{"formula": "K2Na2IrO4", "sg": "P21/c", "xc": "r2SCAN meta-GGA", "bulk modulus [GPa]": 51}
{"formula": "thallium indium disulfide-III", "sg": "P63/mmc", "xc": "r2SCAN with spin–orbit coupling", "remark": "The undoped crystal's own electrons and holes change the coefficient by 10 μV/K or more up to 10¹⁸ per cm³ at 600 K and up to 10¹⁹ at 900 K, and the second set's often at heavier doping and lower temperature too. Those values hang on the gap, and on giving electrons and holes the same relaxation time. r2SCAN usually makes a gap too narrow. HSE06 gives these bands a gap of 0.82 eV", "intrinsic Seebeck coefficient along the a axis at room temperature [uV/K]": -765, "intrinsic Seebeck coefficient along the a axis at 600 K [uV/K]": -408, "intrinsic Seebeck coefficient along the a axis at 900 K [uV/K]": -290, "intrinsic Scc(300 K) [uV/K]": 491, "intrinsic Scc(600 K) [uV/K]": 274, "intrinsic Scc(900 K) [uV/K]": 205}
{"formula": "Ca3CdTe2Br4", "sg": "R3m", "xc": "r2SCAN with the gap of HSE06, with independent particles", "thin-film extinction coefficient (k) at λ = 193 nm": 1.41, "n (film, λ = 193 nm)": 1.94}
{"formula": "VFe2Si", "sg": "Fm-3m", "case": "at 7.5 GPa", "xc": "r2SCAN+rVV10", "magnetization M [μB per atom]": 0.22}
{"formula": "ordered Al0.5In0.25Ga0.25Te0.5Se0.25S0.25", "sg": "Cm", "xc": "PET-OMat-S+D3(BJ) (machine-learned potential)", "bulk modulus [GPa]": 27}
{"formula": "AcBi3S6", "sg": "P21/m", "xc": "r2SCAN+rVV10 with HSE06 band edges", "p-type pinning level above the valence band edge [eV]": 0.71, "EC − EF at the n-type dopability limit [eV]": 0.24}
{"formula": "La4Co3Ge8", "sg": "Pmm2", "xc": "r2SCAN meta-GGA", "Fermi-level DOS projected onto La 5d orbitals (per eV per La atom)": 0.46, "Fermi-level DOS projected onto La 4f orbitals (per eV per La atom)": 0.073, "Fermi-level DOS projected onto Co 3d orbitals (per eV per Co atom)": 0.95, "Fermi-level DOS projected onto Ge 4s orbitals (per eV per Ge atom)": 0.026, "Fermi-level DOS projected onto Ge 4p orbitals (per eV per Ge atom)": 0.24}
{"formula": "NaSr3FeO6", "sg": "R-3c", "xc": "r2SCAN+U", "absolute value of the nuclear quadrupole coupling constant of strontium [MHz]": 64.3, "highest Sr NQR frequency [MHz]": 10.6, "electric field gradient Vzz at Fe [×10²¹ V/m²]": -0.051, "asymmetry parameter η of the Fe EFG tensor": 0.00, "electric field gradient Vzz at O [×10²¹ V/m²]": 11.0, "asymmetry parameter η of the O EFG tensor": 0.10}
{"formula": "Ba3Dy4O9", "sg": "R32", "xc": "r2SCAN0", "remark": "4f moments left out", "magnetization M [μB per atom]": 0.00}
{"formula": "cadmium fluoride (110)/cubic cadmium selenide (110) interface", "xc": "r2SCAN+rVV10", "work of separation (WoS) [J/m2]": 0.531, "minimum interfacial distance [Å]": 2.19, "interface dipole potential step ΔV [eV]": -0.880}
{"formula": "BiGaIr2S6", "sg": "P21/m", "case": "Ga monovacancy (VGa)", "xc": "r2SCAN with HSE06 band edges", "remark": "further charges may be stable", "full width at half maximum of the emission band at room temperature for hole capture at charge -2 [eV]": 0.24}
{"formula": "MgY2SiN4", "sg": "I-42m", "xc": "DFT (PBEsol)", "conduction-band effective mass [m_0]": 0.30}
{"formula": "YLuAg4O8", "sg": "I-4", "xc": "SevenNet-l3i5 (machine-learned potential)", "volume [Å³/atom]": 12.8}
{"formula": "tin telluride (110)/copper indium diselenide (101) interface", "xc": "r2SCAN+rVV10 with HSE06 band edges", "valence-band edge of SnTe above that of CuInSe2 [eV]": 0.674, "conduction-band edge of SnTe above that of CuInSe2 [eV]": 0.187}
{"formula": "CaY2O4", "sg": "Fd-3m", "xc": "r2SCAN shifted to the HSE06 gap", "threshold energy for direct absorption of 10 per micrometer [eV]": 6.15, "α_direct at λ = 589 nm [per μm]": 0.00, "photovoltaic efficiency limit of a 0.5 μm film from direct optical transitions [%]": 0.0}
{"formula": "calcium hexafluoroplatinate (01-12)/cadmium telluride (110) interface", "xc": "r2SCAN+rVV10 with HSE06 band edges", "valence-band edge of CaPtF6 above that of CdTe [eV]": -3.72, "conduction-band edge of CaPtF6 above that of CdTe [eV]": -0.365}
{"formula": "LaTiOSe2", "sg": "C2/m", "xc": "r2SCAN shifted to the HSE06 gap", "refractive index at 20° from [001] at a wavelength of 589 nm": 2.67, "index of refraction at 589 nm along a principal axis tilted 26° from a": 3.06, "refractive index at 589 nm in a direction 27° from the b axis": 3.32}
{"formula": "V2CrTcNiAlB4", "sg": "Pmm2", "xc": "r2SCAN meta-GGA", "bulk modulus [GPa]": 256}
{"formula": "Ba2SrMgS4", "sg": "Cmmm", "xc": "PET-OMat-S (machine-learned potential)", "min. optical phonon freq. at Γ (imag. as negative) [cm⁻¹]": -124.2}
{"formula": "AgBC4N4 (silver tetracyanoborate)", "sg": "P-43m", "xc": "DFT (PBEsol)", "remark": "without LO-TO splitting", "maximum zone-center phonon frequency (no LO-TO splitting) [cm⁻¹]": 2269}
{"formula": "C4H4O2N2", "sg": "P21/c", "xc": "HSE06 hybrid DFT", "calculated band gap [eV]": 2.83}
{"formula": "MgCoAl2", "sg": "Cmcm", "xc": "r2SCAN meta-GGA", "modulus of rigidity (G) [GPa]": 37, "Young's modulus (Y) [GPa]": 96}
{"formula": "NaCl-type praseodymium nitride", "xc": "HSE06 hybrid DFT", "thermoelectric power of the undoped crystal at room temperature with density-of-states scattering [uV/K]": -792, "thermoelectric power of the undoped crystal at 600 K with density-of-states scattering [uV/K]": -446, "thermoelectric power of the undoped crystal at 900 K with density-of-states scattering [uV/K]": -319}
{"formula": "AuAlS2", "sg": "Pccm", "xc": "rev-vdW-DF2", "remark": "without LO-TO splitting", "maximum zone-center phonon frequency (no LO-TO splitting) [cm⁻¹]": 496}